We ran r²SCAN+U on ZnMnSnO4 (P4_122, No. 91) and found that its unit cell volume (Z = 4) is 339.4 Å³.
When Li2Zr2CN2 (R-3m, No. 166) is calculated with r²SCAN, the conventional cell volume (hexagonal axes, Z = 3) is 231.0 Å³.
We ran r²SCAN on CaMgB4 (P6/mmm) and found that its cell volume V (Z = 1) is 64.68 Å³ and its volume per atom is 10.78 Å³.
When B2 ScRu (Pm-3m) is calculated with GGA-PBE, the cell volume V is 33.15 Å³ and the number of formula units Z is 1.
When Pa2USb2N3 (P4/nmm, No. 129) is calculated with r²SCAN, the unit cell volume (Z = 2) is 318.6 Å³.
We ran rigid-ion Morse (force field) on MgZn3O4 (Cmmm, No. 65) and found that its unit cell volume (16 atoms) is 146.7 Å³.
We ran r²SCAN on MgAlO(PO4) (P21/c) and found that its cell volume V is 387.2 Å³ and its number of atoms in the cell is 32.
When Ga2PAs (Cm, No. 8) is calculated with GGA-PBEsol, the unit-cell volume (16 atoms) is 341.1 Å³.
We ran r²SCAN on GdFe2 (F-43m, No. 216) (remark: doubtful) and found that its conventional cell volume (24 atoms) is 399.4 Å³ and its volume per atom is 16.64 Å³.
We ran PET-OMat-S (machine-learned potential) on Hf2ZrNi4Ge2Si2 (Immm) and found that its unit-cell volume (Z = 2) is 320.0 Å³.
We ran OFR2 on Cd2ZnSe3 (P3m1, No. 156) and found that its unit cell volume is 157.0 Å³, its number of atoms in the cell is 6 and its volume per atom is 26.17 Å³.
When YSiBO5 (C2/c, No. 15) is calculated with r²SCAN, the unit cell volume (Z = 4) is 288.3 Å³ and the volume per atom is 9.010 Å³.